First-principles data

[r2SCAN+rVV10 with HSE06 band edges] 2H-WSe2 (space group P63/mmc), Ag on W's site, in the growth that favours it most (remark: further charges may be stable): formation energy in the -4 charge state with the Fermi level at the valence band maximum = 9.12 eV
[r2SCAN+rVV10 shifted to the HSE06 gap] monoclinic CeLa2Cs2S6 (space group C2/m, monoclinic): n(589 nm, E ⊥ ab) = 2.11, refractive index na at 589 nm = 2.34, refractive index n along [010] at λ = 589 nm = 2.35
[DFT (r2SCAN)] monoclinic Ga3Ag2Ba2 (space group C2/m, monoclinic): shear modulus = 18.5 GPa, Young's modulus = 47.4 GPa, lateral contraction ratio ν = 0.28, ρ_calc = 6.43 g/cm³, K = 34.3 GPa, elastic anisotropy (universal index) = 1.2
[DFT (r2SCAN)] hexagonal Co3MgB2 (space group P6422, hexagonal): magnetization M = 0.00 μ_B/atom
[r2SCAN+rVV10] orthorhombic SnBa3O (121) (space group Imma, orthorhombic), outermost layer 2 Ba, subsurface Ba2Sn2O2: surface energy σ = 0.64 J m⁻²
[DFT (r2SCAN)] NaCl-type neptunium mononitride (remark: doubtful): bulk modulus K = 177 GPa
[DFT (r2SCAN)] tetragonal GaNb2 (space group I4/mcm, tetragonal): bare intraband plasma frequency ħω_p = 3.86 eV, minimum unscreened plasma energy over polarizations = 3.52 eV, first (lowest) plasmon energy = 6.27 eV, absorptance averaged over the solar spectrum in the opaque limit = 41 %, T_lum (film thickness 10 nm) = 18 %, hyperbolic bandwidth = 0.00 eV
[DFT (r2SCAN)] monoclinic SnCu2AgF8 (space group C2/m, monoclinic) (remark: has imaginary modes; may be too low, without LO-TO splitting): ω_max = 538 cm-1
[DFT (r2SCAN)] scheelite-type samarium orthoarsenate: B/G = 2.22, vl = 6.18 km s⁻¹, transverse sound velocity = 3.28 km s⁻¹, average speed of sound = 3.66 km s⁻¹, Debye temperature (ΘD) = 473 K, minimum lattice contribution to the thermal conductivity = 1.3 W/mK
[r2SCAN+DMFT at 600 K with a fixed double counting, paramagnetic] hexagonal Ti3C4N8 (space group P63/mmc, hexagonal), double counting: fixed, bands: r2scan, kelvin: 600: band gap of the paramagnetic state from DMFT = 0.0 eV, largest screened local moment along one axis from paramagnetic DMFT = 0.45 μ_B, max. local √⟨m_z²⟩ (DMFT) = 1.50 μ_B
[r2SCAN+rVV10] orthorhombic Ta2CoSe5 (space group Cmcm, orthorhombic): orbital-resolved DOS at EF for Co 3d (eV⁻¹ per Co atom) = 0.77, orbital-resolved DOS at EF for Ta 5d (eV⁻¹ per Ta atom) = 0.20, orbital-resolved DOS at EF for Se 4p (eV⁻¹ per Se atom) = 0.13
[DFT (r2SCAN)] orthorhombic Ga3PdSr (space group Cmcm, orthorhombic): mean Bader charge on strontium atoms = 1.38 e, mean Bader charge on palladium atoms = -0.92 e, mean Bader charge on gallium atoms = -0.15 e
[DFT (r2SCAN)] GaAl3P2As2 (space group Amm2): longest Ga bond length in the first coordination shell = 2.443 Å
[r2SCAN with spin–orbit coupling] diaspore (aluminium oxide hydroxide) (space group Pnma, orthorhombic), CB electrons: thermopower at 600 K for a doping level of 1e+18 cm⁻³ = -469 μV K⁻¹, thermopower at 600 K for a doping level of 1e+19 cm⁻³ = -274 μV K⁻¹, thermopower at 600 K for a doping level of 1e+20 cm⁻³ = -106 μV K⁻¹
[DFT (r2SCAN)] Y4TeS5 (space group C2/m): bulk modulus K = 41 GPa
[hybrid DFT (HSE06)] monoclinic C2H4BrN3 (space group P21/c, monoclinic): calculated smallest valence-to-conduction band separation at the same k-point = 5.30 eV, calculated band gap including spin-orbit coupling = 5.20 eV
[r2SCAN+rVV10] orthorhombic Sn2HfS4 (space group Pnma, orthorhombic): magnetization M = 0.00 μ_B/atom
[r2SCAN+rVV10] monoclinic InGeIBr4 (space group C2/m, monoclinic): calculated smallest valence-to-conduction band separation at the same k-point = 2.50 eV, calculated band gap including spin-orbit coupling = 2.41 eV
[DFT (r2SCAN)] orthorhombic ZrEuS3 (space group Pnma, orthorhombic): elastic modulus c44 = 39.8 GPa, elastic modulus c55 = 31.8 GPa, elastic modulus c66 = 54.4 GPa
[r2SCAN with spin–orbit coupling] monoclinic In2CaF8 (space group C2/m, monoclinic), hole carriers (remark: The holes are so heavy that they may hop rather than move in bands, which the calculation assumes): thermopower at room temperature for a doping level of 1e+18 cm⁻³ = 829 μV K⁻¹, thermopower at room temperature for a doping level of 1e+19 cm⁻³ = 630 μV K⁻¹, thermopower at room temperature for a doping level of 1e+20 cm⁻³ = 432 μV K⁻¹, thermopower at room temperature for a doping level of 1e+21 cm⁻³ = 234 μV K⁻¹
[HSE06+D3] triclinic C6H11NO5 (space group P1, triclinic), at 1 GPa: longest N bond length in the first coordination shell = 1.051 Å, volumetric change = -3.693 %
[r2SCAN+U] triclinic SnCoF4 (space group P-1, triclinic): bulk modulus K = 32 GPa
[HSE06 with spin–orbit coupling] junction between In0.9375Ga0.0625As0.25P0.75 and In0.625Al0.375As (substrate: InP(001)): conduction band offset Ec(In0.625Al0.375As) − Ec(In0.9375Ga0.0625As0.25P0.75) = 0.165 eV, valence band offset Ev(In0.9375Ga0.0625As0.25P0.75) − Ev(In0.625Al0.375As) = -0.130 eV, calculated energy gap of In0.9375Ga0.0625As0.25P0.75 = 1.113 eV, calculated energy gap of In0.625Al0.375As = 1.149 eV
[DFT (r2SCAN)] tetragonal Al3ZnAg4 (space group I4/mmm, tetragonal): Ag–Al nearest-neighbor distance = 2.82 Å, Ag–Zn nearest-neighbor distance = 2.82 Å